Calculated properties

When Co3RhIr4 in Pmma is calculated with DFT-r2SCAN, the energy above hull is 63 meV/atom, the cohesive energy is 5.96 eV/atom, the states at Fermi level is 0.95 per eV per atom, the unenhanced Sommerfeld coefficient is 17.92 mJ/(mol K²), the density is 16.64 g/cm³ and the formation energy with spin-orbit coupling is 0.044 eV/atom. We ran DFT-r2SCAN on Sr2InSnO6 in P21/c and found that its energy above hull is 104 meV/atom, its cohesive energy is 4.87 eV/atom, its states at Fermi level is 0.67 per eV per atom, its unenhanced Sommerfeld coefficient is 15.7 mJ/(mol K²), its density is 6.08 g/cm³ and its formation energy with spin-orbit coupling is -2.234 eV/atom.